Computed values

PET-OMAD-S (machine-learned potential) gives trigonal Mg₂Y₃Zn (#164) a softest optical mode frequency at q = 0 (negative if unstable) of 69.41 cm^-1.
r2SCAN meta-GGA gives monoclinic Cr₂VS₄ (#8) a vibrational free energy at 50 K of 46 meV atom⁻¹, a vibrational free energy at 100 K of 45 meV atom⁻¹, a vibrational free energy at 200 K of 34 meV atom⁻¹, a vibrational free energy at 298 K of 13 meV atom⁻¹, a vibrational free energy at 600 K of -89 meV atom⁻¹ and a vibrational free energy at 1000 K of -283 meV atom⁻¹.
r2SCAN meta-GGA gives orthorhombic PdIr₂S₄ (#62) a formation energy per atom of -0.45 eV/atom.
r2SCAN+rVV10 shifted to the HSE06 gap predicts that trigonal AlWReO₈ (#156) has a refractive index at 589 nm (E ⊥ c) of 1.95 and a nc(589 nm) of 2.01.